| Formula | Space group | System | Method | Share of the lattice thermal conductivity that is tunnelling between modes at 300 K by the Boltzmann equation in r2SCAN, with one element's mass changed [%] | Share of the heat-carrying phonons' scattering that is by four-phonon collisions at 300 K by the Boltzmann equation in r2SCAN, with one element's mass changed [%] | Free path beyond which half of the heat is carried at 300 K by the Boltzmann equation in r2SCAN, with one element's mass changed [nm] | Lattice thermal conductivity along a at 300 K by the Boltzmann equation in r2SCAN, with one element's mass changed [W/(m K)] | Lattice thermal conductivity along b at 300 K by the Boltzmann equation in r2SCAN, with one element's mass changed [W/(m K)] | Lattice thermal conductivity along c at 300 K by the Boltzmann equation in r2SCAN, with one element's mass changed [W/(m K)] |
|---|---|---|---|---|---|---|---|---|---|
| sanmartinite (ZnWO4) | - | temperature: 300, mass of: Zn, mass: 183.8 | Boltzmann equation in r2SCAN, with Zn's mass set to 183.8 | 7.98 | 10.5 | 8.5 | 3.83 | 2.22 | 5.75 |
| orthorhombic GeS | - | temperature: 300, mass of: S, mass: 79.0 | Boltzmann equation in r2SCAN+rVV10, with S's mass set to 79 | 3.00 | 9.0 | 21.1 | 1.60 | 10.51 | 4.08 |
| CaZrN2 | R-3m | temperature: 300, mass of: Ca, mass: 87.6 | Boltzmann equation in r2SCAN, with Ca's mass set to 87.6 | 1.90 | 10.1 | 24.6 | 14.22 | 14.22 | 11.57 |
| monoclinic Cu2ZnSiSeS3 | Cm, #8 | temperature: 300, mass of: Si, mass: 72.6 | Boltzmann equation in r2SCAN, with Si's mass set to 72.6 | 1.84 | 12.0 | 170.0 | 7.81 | 6.90 | 6.79 |
| CaFe2O4-type BaLa2O4 | - | temperature: 300, mass of: Ba, mass: 40.0 | Boltzmann equation in r2SCAN, with Ba's mass set to 40 | 22.78 | 15.6 | 12.3 | 1.49 | 3.14 | 1.43 |